Al5P3Sb2 (R3m) by DFT (r2SCAN) -> cell volume (hexagonal axes) 715.6 Å³, number of formula units Z 3
ScIn3Ga2N6 (Cm) by DFT (PBEsol) -> cell volume (Z = 2) 332.2 Å³
Zn2SeS (P-4m2) by SCAN -> cell volume 83.69 Å³, number of atoms in the cell 4
Y3AlO6 (R3) by DFT (r2SCAN) -> cell volume (hexagonal axes, 30 atoms) 378.2 Å³
MnNiP (F-43m) by DFT (r2SCAN) -> cell volume 161.3 Å³, number of formula units Z 4
Y3RhAgPdGa3 (P-6) by MACE-MPA-0 (machine-learned potential) -> cell volume 184.5 Å³, number of atoms in the cell 9, volume per atom 20.50 Å³
IrTe2 (P-3m1) by DFT (PBE) -> cell volume (Z = 1) 76.07 Å³
TiTaCo6 (P4/mmm) by RPBE -> cell volume (Z = 1) 96.22 Å³
HfCoZn11 (C2/m) by DFT (r2SCAN) -> cell volume (26 atoms) 367.6 Å³
In2Ga4PSb5 (P3m1) by vdW-DF3-opt2 -> cell volume (Z = 1) 354.4 Å³, volume per atom 29.53 Å³
YScIn2N4 (P4mm) by MACE-MPA-0 (machine-learned potential) -> cell volume (Z = 1) 105.7 Å³, volume per atom 13.22 Å³
Ba2ZnP2 (Ibam) by PET-MAD-S 1.6+D3(BJ) (machine-learned potential) -> cell volume (Z = 4) 554.4 Å³
Ti2Pt2GeSi (P-4m2) by LAK -> cell volume 105.3 Å³, number of formula units Z 1
ThTcRuP2 (P4/nmm) by DFT (r2SCAN) -> cell volume (Z = 2) 167.9 Å³, volume per atom 16.79 Å³
Fe14InSn (P4/mmm) by DFT (r2SCAN) -> cell volume 208.6 Å³, number of atoms in the cell 16, volume per atom 13.04 Å³
SnGeSi2P4 (I-4) by PET-OMat-S (machine-learned potential) -> cell volume 338.3 Å³, number of formula units Z 2, volume per atom 21.14 Å³
Sc3V3N8 (P-6) by PET-OMAD-S (machine-learned potential) -> cell volume (Z = 1) 199.2 Å³, volume per atom 14.23 Å³
HfNbCu (P4/nmm) by HSE12 -> cell volume 103.9 Å³, number of atoms in the cell 6
V5CrSi2 (P-4m2) by DFT (PBEsol) -> cell volume 98.36 Å³, number of formula units Z 1
karrooite (MgTi2O5) (Cmcm) by DFT (PBE) -> cell volume (32 atoms) 372.7 Å³, volume per atom 11.65 Å³
Sb2S3 (Pnma) by DFT (LDA) -> cell volume 459.6 Å³, number of formula units Z 4, volume per atom 22.98 Å³
MgCu2TiTe4 (I-4) by hybrid DFT (HSE06) -> cell volume 462.2 Å³, number of atoms in the cell 16
Y2ScInN4 (Pmm2) by DFT (PBEsol) -> cell volume 104.9 Å³, number of formula units Z 1
K3Mg2SnCl9 (P-3m1) by r2SCAN+rVV10 -> cell volume 405.8 Å³, number of atoms in the cell 15
ZrN (P63/mmc) by PET-OMat-S (machine-learned potential) -> cell volume 48.60 Å³, number of formula units Z 2
HfFeRu4Ge2 (R-3m) by r2SCAN+rVV10 -> cell volume (hexagonal axes, 24 atoms) 336.0 Å³, volume per atom 14.00 Å³
Zr2Sn (Pnma) by MACE-MPA-0 (machine-learned potential) -> cell volume 270.4 Å³, number of formula units Z 4
BaS2O7 (P2/c) by DFT (r2SCAN) -> cell volume 324.2 Å³, number of atoms in the cell 20
TiIn7 (Fm-3m) by HSEsol -> cell volume (Z = 4) 727.1 Å³
InAlBSb3 (Cm) by DFT (r2SCAN) -> cell volume (12 atoms) 323.6 Å³
V18CuNi2P3 (P3) by DFT (r2SCAN) -> cell volume 297.9 Å³, number of atoms in the cell 24
V4Mo (R-3m) by optPBE-vdW -> cell volume (hexagonal axes) 208.8 Å³, number of formula units Z 3